{"compound": "Y2RuGa8", "space_group": "P4/mmm", "method": "r2SCAN", "rigidity modulus [GPa]": 53.7, "Young's modulus E [GPa]": 133, "Poisson's ratio": 0.24, "volumetric mass density [g/cc]": 6.86, "inverse volume compressibility [GPa]": 86.1, "universal anisotropy": 0.12}
{"compound": "Cu2PaF8", "space_group": "I-42m", "method": "r2SCAN", "magnetisation μ_0M [T]": 0.083, "spin polarization P at the Fermi energy [%]": -100}
{"compound": "ZrRh", "space_group": "Cmmm", "method": "MACE-MPA-0 (machine-learned potential)", "heat of formation [eV/atom]": -0.76}
{"compound": "amorphous 39.7Al2O3·32.8Lu2O3·27.6HfO2", "method": "r2SCAN+rVV10", "remark": "a learned potential made the glass", "specific mass [g/cc]": 6.77}